Calculated properties

compound; space group; functional; remark; result
SrCa3Ni4 intermetallic; P3m1; r2SCAN+rVV10; -; "unit cell volume (8 atoms) 201.8 Å³; volume per atom 25.23 Å³"
copper hafnium arsenide CuHfAs2; R-3m; DFT-HSE06; -; "unit cell volume (hexagonal axes, 12 atoms) 226.9 Å³; volume per atom 18.91 Å³"
strontium niobium lead oxide Sr2NbPbO6; P4/mmm; DFT (LDA); -; unit cell volume (10 atoms) 142.6 Å³
CoSbS; P213; DFT-r2SCAN; -; "unit cell volume 198.4 Å³; number of atoms in the cell 12"
PdSeI2; P-1; DFT-PBEsol; -; unit cell volume (Z = 2) 225.5 Å³
ScLiSSe; R3m; r2SCAN-L; -; "unit cell volume (hexagonal axes) 251.3 Å³; number of formula units Z 3"
CsIF; I4/mmm; DFT-HSE06; -; "unit cell volume 421.6 Å³; number of atoms in the cell 12"
FeTa3N6; P1; DFT-r2SCAN; -; "unit cell volume (80 atoms) 989.6 Å³; volume per atom 12.37 Å³"
double perovskite Ba2LuRuO6; -; DFT-PBE; -; "unit cell volume 579.2 Å³; number of atoms in the cell 40"
titanium platinum zinc antimonide Ti3Pt3ZnSb2; P3m1; DFT-r2SCAN; -; unit cell volume (Z = 1) 172.7 Å³
hafnium sulfide HfS; P6_3mc; PET-MAD-S 1.6 (machine-learned potential); -; unit cell volume (Z = 2) 81.04 Å³
CsNaMgPb intermetallic; Ama2; PET-OMat-S (machine-learned potential); -; "unit cell volume 674.8 Å³; number of formula units Z 4"
EuAu2Al10 intermetallic; Cmcm; PBE+U; -; "unit cell volume 944.3 Å³; number of formula units Z 4"
Hf2AlC; R-3m; WC; -; "unit cell volume (hexagonal axes, 12 atoms) 196.0 Å³; volume per atom 16.33 Å³"
TcSi; P213; revTPSS; -; "unit cell volume 105.8 Å³; number of formula units Z 4"
Ti2NbNi3; Amm2; PET-OMat-S (machine-learned potential); -; unit cell volume (Z = 2) 167.3 Å³
ruthenium silicide RuSi2; I4/mmm; SevenNet-0 (machine-learned potential); doubtful: it relaxed to a cell whose proportions differ from the given one's by over 8%; "unit cell volume 77.40 Å³; number of atoms in the cell 6"
BiGaSe3; P21/m; r2SCAN+rVV10; -; "unit cell volume 299.5 Å³; number of formula units Z 2"
V6PtZn; Pm-3; MS-PBEl; -; unit cell volume (8 atoms) 108.0 Å³
La4Ti2W7O27; P321; DFT-r2SCAN; -; "unit cell volume 1050 Å³; number of atoms in the cell 80"
Zn2SbBr; I-42d; optPBE-vdW; -; unit cell volume (Z = 4) 483.1 Å³
LiTlCu2Cd2In2S8; Pmm2; r2SCAN+rVV10; -; unit cell volume (Z = 1) 360.6 Å³
cesium thulium cadmium telluride CsTmCdTe3; Cmcm; DFT-PBEsol; -; "unit cell volume (24 atoms) 855.6 Å³; volume per atom 35.65 Å³"
Fe3Co2Ni intermetallic; Cmmm; MACE-MPA-0 (machine-learned potential); doubtful: it relaxed to a cell whose proportions differ from the given one's by over 8%; "unit cell volume 140.2 Å³; number of atoms in the cell 12"
FePt3Cu4 intermetallic; P-1; DFT-r2SCAN; -; unit cell volume (8 atoms) 106.3 Å³
InZn; Fd-3m; PET-OMAD-S (machine-learned potential); -; "unit cell volume 329.3 Å³; number of atoms in the cell 16"
zirconium platinum germanide ZrPt2Ge3; Pm; HSE03; -; "unit cell volume (Z = 1) 114.6 Å³; volume per atom 19.11 Å³"
lanthanum indium sulfide LaInS3; P3m1; PET-OMat-S (machine-learned potential); -; "unit cell volume 142.0 Å³; number of formula units Z 1; volume per atom 28.39 Å³"
rock-salt CaTe; Fm-3m; DFT (LDA); -; "unit cell volume (Z = 4) 239.4 Å³; volume per atom 29.92 Å³"
Cu2ZnGeS2Se2; Pmn21; DFT-PBEsol; -; unit cell volume (16 atoms) 317.1 Å³
Pb5Ge3O11; P3; r2SCAN+rVV10; -; "unit cell volume 953.0 Å³; number of atoms in the cell 57"
Lu4O5I2; P-4m2; DFT-r2SCAN; -; unit cell volume (11 atoms) 212.5 Å³